NaLaAg10 [P6/mmm] by PBEsol => unit cell volume (12 atoms) 241.5 Å³
Mg2STe [#1] by SevenNet-l3i5 (machine-learned potential) => cell volume 452.0 Å³, number of formula units Z 4
fluorite-type PtAl2 [Fm-3m] by rSCAN => unit-cell volume (12 atoms) 206.3 Å³, volume per atom 17.19 Å³
tetragonal WO3 [P4/ncc] by SevenNet-0 (machine-learned potential) => unit cell volume 230.4 Å³, number of atoms in the cell 16
MgZnPb2As4 [#82] by rev-vdW-DF2 => unit cell volume (16 atoms) 455.6 Å³, volume per atom 28.47 Å³
Cd8Zn3OsTe12 [#1] by r2SCAN => unit cell volume (24 atoms) 785.3 Å³, volume per atom 32.72 Å³
AuCl3 [P21/c] by rev-vdW-DF2 => unit cell volume 414.7 Å³, number of atoms in the cell 16
KC2N2I [#12] by r2SCAN => cell volume V (Z = 2) 299.8 Å³, volume per atom 24.98 Å³
Zn2ScAl3O8 [R-3m] by WC => volume of the conventional unit cell (hexagonal axes, Z = 3) 423.9 Å³
VO2 [#12] by HISS => volume of the unit cell 183.7 Å³, number of atoms in the cell 18
Mg2Ag3Zn [#65] by r2SCAN => volume of the conventional unit cell (Z = 4) 410.6 Å³
Co2Ag [#140] by PBEsol => conventional cell volume (12 atoms) 166.1 Å³